DFT (r2SCAN) gives Cu4Ho3Ge4 (Immm, No. 71) a ⟨ε2^inter⟩ (800–2500 nm) of 18.
DFT (r2SCAN) predicts that PdGeTe (Pca21) has a ⟨ε2^inter⟩ (800–2500 nm) of 28.
DFT (r2SCAN) predicts that Mn2TiB2 (I4/mmm, No. 139) has a ⟨ε2^inter⟩ (800–2500 nm) of 38.
DFT (r2SCAN) gives Ti3Se3S (P6_3/m, No. 176) a ⟨ε2^inter⟩ (800–2500 nm) of 24.
r2SCAN+rVV10 predicts that La2CaSb2 (P4/mbm, No. 127) has a ⟨ε2^inter⟩ (800–2500 nm) of 14.
DFT (r2SCAN) predicts that Pb2Mg4Cs (R-3m, No. 166) has a ⟨ε2^inter⟩ (800–2500 nm) of 21.
DFT (r2SCAN) gives Zr5Ge2Si2 (Cmce) a ⟨ε2^inter⟩ (800–2500 nm) of 30.
DFT (r2SCAN) predicts that FeMnVTi (P4mm, No. 99) has a ⟨ε2^inter⟩ (800–2500 nm) of 34.
DFT (r2SCAN) predicts that NiPt5 (P4/mmm) has a ⟨ε2^inter⟩ (800–2500 nm) of 52.
DFT (r2SCAN) gives AlZnZr (P6_3/mmc, No. 194) a ⟨ε2^inter⟩ (800–2500 nm) of 20.
DFT (r2SCAN) predicts that Al4Au3MgLa2 (P-4m2, No. 115) has a ⟨ε2^inter⟩ (800–2500 nm) of 26.
DFT (r2SCAN) gives Co3Zr2Sc (P4/mmm, No. 123) a ⟨ε2^inter⟩ (800–2500 nm) of 15.
DFT (r2SCAN) gives AgRhMg (P3m1, No. 156) a ⟨ε2^inter⟩ (800–2500 nm) of 29.
DFT (r2SCAN) predicts that AlCoSi (F-43m, No. 216) has a ⟨ε2^inter⟩ (800–2500 nm) of 20.
DFT (r2SCAN) predicts that In5CoHf (P4/mmm, No. 123) has a ⟨ε2^inter⟩ (800–2500 nm) of 27.
DFT (r2SCAN) predicts that TiHfSc (P-6m2, No. 187) has a ⟨ε2^inter⟩ (800–2500 nm) of 26.